{"compound": "Nb2NiSe2S4", "space_group": "No. 12", "method": "r²SCAN+rVV10", "⟨ε2^inter⟩ (800–2500 nm)": 6.4}
{"compound": "ordered In0.5Al0.5Se", "space_group": "No. 140", "method": "r²SCAN+rVV10", "⟨ε2^inter⟩ (800–2500 nm)": 6.3}
{"compound": "La2Rh3CuAs4", "space_group": "P-4m2", "method": "r2SCAN", "⟨ε2^inter⟩ (800–2500 nm)": 30}
{"compound": "Mo12NiAl3", "space_group": "No. 47", "method": "r2SCAN", "⟨ε2^inter⟩ (800–2500 nm)": 68}
{"compound": "Zr3ZnS", "space_group": "No. 63", "method": "r2SCAN", "⟨ε2^inter⟩ (800–2500 nm)": 31}
{"compound": "Sc3Rh3GeAs2", "space_group": "No. 189", "method": "r2SCAN", "⟨ε2^inter⟩ (800–2500 nm)": 11}
{"compound": "YIrGa5", "space_group": "No. 123", "method": "r2SCAN", "⟨ε2^inter⟩ (800–2500 nm)": 31}
{"compound": "SrPdGeSi2", "space_group": "No. 107", "method": "r2SCAN", "⟨ε2^inter⟩ (800–2500 nm)": 37}